DFT results

With r2SCAN, we obtain for Ag2Zn2Ga3 (space group C2/m) an electrons per atom (filled shells, Ag 4d) of 9.8, a band centre from the Fermi level (filled shells, Ag 4d) of -5.44 eV, an electrons per atom (filled shells, Zn 3d) of 10, a band centre from the Fermi level (filled shells, Zn 3d) of -7.81 eV, an electrons per atom (filled shells, Ga 4s) of 1.4 and a band centre from the Fermi level (filled shells, Ga 4s) of -6.24 eV. Calculations on monoclinic Rb3NaLuTaO6 (space group C2) with r2SCANh yield a magnetic moment of 0.0 μB per atom. With r2SCAN+rVV10, we obtain for Fm-3m VN(100) grown on Pm-3m RbCaF3(100) (remark: this method failed a lab check: work of separation) a work of separation of 0.549 J/m². With HSE06, we obtain for LaScSe3 (space group Pnma) a calculated least direct gap of 0.57 eV, a calculated band gap with spin-orbit coupling of 0.51 eV and a calculated least direct gap with spin-orbit coupling of 0.51 eV. Calculations on cubic Sr5Ir6O18 (211) (space group Im-3) with r2SCAN (remark: perhaps lowered by a distortion) yield a surface energy of 0.9 J/m². With r2SCAN+rVV10 with HSE06 band edges, we obtain for Br_S in orthorhombic SrS3 (space group Aea2) (8b position, fractional coordinates 0.14, 0.17, 0.64, optimal growth conditions for forming the defect) (remark: further charges may be stable) a formation energy with Fermi level at valence band top (charge 0) of 0.77 eV and a formation energy with Fermi level at valence band top (charge -1) of 1.09 eV. Calculations on Cs2PbHgCl6 (space group P4/mmm) (P4/mmm order with 33% unlike pairs) with PET-OMat-S (machine-learned potential) yield a volume of 35 Å³ per atom. With r2SCAN, we obtain for tetragonal AuZn (space group I4_1/amd) a density of states within about 0.2 eV of the Fermi level of 0.167 states/eV per atom and a mean Fermi velocity of 13.06 10⁵ m/s. Calculations on orthorhombic Mn6B2Si (space group Immm) with r2SCAN yield a volume of 9 Å³ per atom. With r2SCAN+rVV10, we obtain for triclinic C18H14ClN3 (space group P-1) a formation energy of 0.0 eV per atom. With CHGNet 0.3.0 (machine-learned potential), we obtain for tetragonal InGaN2 (space group I-42d) (+0.5% equibiaxial strain in (001)) a volume of 14 Å³ per atom. With r2SCAN with HSE06 band edges, we obtain for Cl_O in tetragonal Sn3O4 (space group P4_2/mbc) (8g position, fractional coordinates 0.33, 0.83, 0.25, growth environment where the defect forms most readily) a formation energy with Fermi level in mid gap of 1.40 eV. With r2SCAN+rVV10 shifted to the HSE06 gap, we obtain for KPHSe3 (space group C2/m) a calculated onset above band gap of 0.59 eV, an onset of direct absorption at 10 per μm of 3.15 eV, a direct absorption at 589 nm of 0.080 per μm and an efficiency of an ideal solar cell 0.5 μm thick by direct absorption of 11.1 %. With r2SCAN, we obtain for tetragonal AgBiF4 (space group I4_1/amd) an electron effective mass of 1.30 electron masses. Calculations on cubic Co2MnSe4 (space group Fd-3m) with r2SCAN yield an electron effective mass of 0.85 electron masses. Calculations on Au substituting for Ge in GeAs2Te4 (space group R-3m) (1 in 4) with MACE-MPA-0 (machine-learned potential) (remark: doubtful: it includes the strain energy of another functional's geometry) yield a substitution energy of 0.4 eV. Calculations on monoclinic YCu3V4O12 (space group C2/m) with r2SCAN+U yield a mean Bader basin volume (Y) of 11.6 Å³, a mean Bader basin volume (Cu) of 9.6 Å³, a mean Bader basin volume (V) of 6.8 Å³ and a mean Bader basin volume (O) of 10.6 Å³. Calculations on Ca3Au2Sn2 (space group C2/m) with r2SCAN yield a states at the Fermi level of 0.30 per eV per atom. With HSE06, we obtain for monoclinic K2BrF8 (space group C2/m) a sizes of the largest moments within atomic spheres (F) of 0.48 μB. With r2SCAN, we obtain for tetragonal TmCr4Al8 (space group I4/mmm) a mean spins with what they induce (Cr) of 2.94 μB. Calculations on monoclinic La2YScO8 (space group Cm) with HSE06 yield a mean distance from Y to its 8 nearest neighbours of 2.390 Å and a mean distance from Sc to its 8 nearest neighbours of 2.340 Å. Calculations on pectolite (NaCa2Si3O8(OH)) with r2SCAN yield a quadrupole coupling size (H) of 0.108 MHz and a highest NQR line (H) of 0.085 MHz. Calculations on rhombohedral Sr6Os2ON6 (space group R-3) with r2SCAN yield a largest spin moment within a sphere of 0.45 μB. With r2SCAN, we obtain for the Ca_Hf–F_O complex in m-HfO2 (remark: at or just beyond a band edge in HSE06) a transition level above valence band (-1/-2) of 4.94 eV.